## RbCoNp2S4 [Cmcm, no. 63]
DFT (r2SCAN) results
unit cell volume: 783.4 Å³
number of formula units Z: 4

## In2TeSe2 [I41md, no. 109]
DFT (PBEsol) results
volume of the conventional unit cell (Z = 4): 682.6 Å³
volume per atom: 34.13 Å³

## SnC3 [P-4m2, no. 115]
DFT (PBE) results
unit cell volume: 41.63 Å³
number of atoms in the cell: 4

## In2GaAl2N5 [R3m, no. 160]
rVV10 results
conventional cell volume (hexagonal axes): 394.5 Å³
number of formula units Z: 3

## Li3Ir [Fm-3m]
DFT (r2SCAN) results
cell volume V: 208.0 Å³
number of formula units Z: 4

## Al4P2AsSb [Pmm2, no. 25]
CHGNet 0.3.0+D3(BJ) (machine-learned potential) results
conventional cell volume: 178.8 Å³
number of formula units Z: 1

## fcc palladium
rSCAN results
unit-cell volume (4 atoms): 59.74 Å³

## PbSnSSe [R3m, no. 160]
r2SCAN+rVV10 results
unit-cell volume (hexagonal axes): 636.5 Å³
number of atoms in the cell: 24

## Ba3AuO4 [Pmma]
DFT (r2SCAN) results
unit cell volume: 615.0 Å³
number of atoms in the cell: 32

## CdZn3O4 [R3m, no. 160]
DFT-LDA results
unit cell volume (hexagonal axes): 298.8 Å³
number of formula units Z: 3

## cubic lead difluoride
PET-OMAD-S (machine-learned potential) results
cell volume V (Z = 4): 205.3 Å³

## Lu3GeS2 [Immm, no. 71]
DFT (r2SCAN) results
cell volume V: 251.0 Å³
number of atoms in the cell: 12

## Ag2ScBO4 [I-4]
PET-MAD-S 1.6 (machine-learned potential) results
volume of the conventional unit cell (Z = 2): 194.1 Å³

## In3P2As [Imm2, no. 44]
PET-OMat-S+D3(BJ) (machine-learned potential) results
cell volume: 318.3 Å³
number of formula units Z: 2
volume per atom: 26.53 Å³

## MgSc2Zr [P4mm]
LAK results
cell volume V (4 atoms): 98.34 Å³

## CaZrAs [I4/mmm, no. 139]
DFT (r2SCAN) results
conventional cell volume: 279.0 Å³
number of atoms in the cell: 12

## Sr2Mn2O4Se [Pnma, no. 62]
hybrid DFT (HSE06) results
volume of the conventional unit cell: 615.2 Å³
number of formula units Z: 4

## Cs3SeO4F [I4/mcm, no. 140]
DFT (PBEsol) results
cell volume V: 786.0 Å³
number of formula units Z: 4
volume per atom: 21.83 Å³

## Rb2WClBr5 [I4mm]
DFT (PBEsol) results
cell volume: 543.2 Å³
number of formula units Z: 2

## Hg5SSe2Te2 [Imm2]
PET-OMAD-S+D3(BJ) (machine-learned potential) results
conventional cell volume: 585.8 Å³
number of atoms in the cell: 20

## Cu3Al5 [Fmm2, no. 42]
DFT (PBEsol) results
cell volume V (Z = 4): 447.2 Å³

## aluminum orthotantalate (AlTaO4) [F-43m, no. 216]
DFT (r2SCAN) results
unit cell volume (24 atoms): 566.1 Å³
volume per atom: 23.59 Å³

## Au2Cu3InSn6 [P-3m1, no. 164]
DFT (r2SCAN) results
cell volume V (Z = 1): 258.7 Å³

## CNH6F [R3m]
PBEsol+D3(BJ) results
unit cell volume (hexagonal axes, 27 atoms): 216.4 Å³

## Mo5Ag [P2/m, no. 10]
DFT (PBEsol) results
unit cell volume: 93.30 Å³
number of atoms in the cell: 6

## Be2NiCo [Fm-3m, no. 225]
DFT (PBEsol) results
unit cell volume: 135.8 Å³
number of atoms in the cell: 16

## Sn4GeSi7 [Cm, no. 8]
PET-OMat-S (machine-learned potential) results
unit cell volume: 610.6 Å³
number of atoms in the cell: 24
volume per atom: 25.44 Å³

## Sr2AlBiO6 [Fm-3m, no. 225]
PET-OMat-S (machine-learned potential) results
conventional cell volume (Z = 4): 524.0 Å³

## CaMg2Sb2 [P-3m1]
DFT-LDA results
unit cell volume: 134.7 Å³
number of atoms in the cell: 5

## Y5Ir2 [C2/c]
DFT (r2SCAN) results
unit cell volume: 739.2 Å³
number of formula units Z: 4

## CdZn4S5 [R3m, no. 160]
SevenNet-0 (machine-learned potential) results
unit cell volume (hexagonal axes): 640.7 Å³
number of formula units Z: 3

## Zr6RuAlC4 [P-6m2, no. 187]
DFT (PBEsol) results
unit cell volume (12 atoms): 180.1 Å³